Calculated properties

r2SCAN+rVV10 gives Sn3Sb (space group P4/mmm) an energy above the ground-state hull of 60 meV per atom, an E_coh of 3.25 eV atom⁻¹, a density of states at the Fermi level of 0.55 per eV per atom, a bare Sommerfeld coefficient of 5.20 mJ/(mol K²), a crystallographic density Dx of 7.01 g/cm^3 and a formation energy per atom including spin-orbit coupling of 0.054 eV atom⁻¹.

r2SCAN gives GeHf2Rh5 (space group Pbam) an energy above the ground-state hull of 0.0 meV per atom, an E_coh of 6.42 eV atom⁻¹, a density of states at the Fermi level of 0.43 per eV per atom, a bare Sommerfeld coefficient of 8.16 mJ/(mol K²), a crystallographic density Dx of 13 g/cm^3 and a formation energy per atom including spin-orbit coupling of -0.948 eV atom⁻¹.